DFT results

Crystal & Symmetry & Functional & Calculated VBM-to-CBM gap of the insulating spin channel [eV] \\
\hline
Rb4Np3S10 & I4/mmm & r2SCAN+rVV10 & 1.24 \\
RbCuMn2Cl7 & I-4m2 & r2SCAN+U & 3.76 \\
quadruple perovskite YCu3Mn4O12 & - & r2SCAN+U & 2.02 \\
monoclinic CuMn3I8 & C2/m, monoclinic & r2SCAN+U+rVV10 & 2.72 \\